Calculations on Ag3As2Cs3 (No. 166) with full matrix elements in PBEsol, on HSE06's bands yield a hole mobility calculated with full matrix elements of 5 cm²/(V s).